DFT results

| Crystal | Symmetry | System | Theory | Seebeck coefficient at 300 K (doping 1e+18 per cm³) [μV/K] | Seebeck coefficient at 300 K (doping 1e+19 per cm³) [μV/K] | Seebeck coefficient at 300 K (doping 1e+20 per cm³) [μV/K] | Seebeck coefficient at 300 K (doping 1e+21 per cm³) [μV/K] |
|---|---|---|---|---|---|---|---|
| thorium nitride fluoride | No. 166 | holes | r2SCAN + SOC | 644 | 446 | 248 | 65 |